crystal & symmetry & case & experimental value & functional & result \\
\hline
SrCa3Rh & Pm-3m & - & - & PBEsol & lowest optical-branch frequency at the BZ center (negative for an imaginary mode) 46.71 1/cm; total EPC strength λ 0.174; mean free path l_e of conduction electrons at 300 K 11.88 nm \\
orthorhombic MoVAlO7 & Pnma & electrons as charge carriers & - & HSE06 with spin–orbit coupling & max. power factor/τ (T = 300 K) 10 ×10¹⁰ W/(m K² s); max. power factor/τ (T = 600 K) 13 ×10¹⁰ W/(m K² s); max. power factor/τ (T = 900 K) 13 ×10¹⁰ W/(m K² s) \\
ZnHgO2 & C2/c & - & - & r²SCAN & lowest optical-branch frequency at the BZ center (negative for an imaginary mode) 39.36 1/cm \\
zincblende beryllium oxide & - & - & BeO (P63mc): electronic permittivity 2.95 (square of refractive index) & r²SCAN & clamped-ion permittivity ε_∞ computed with the r2SCAN functional 2.96 \\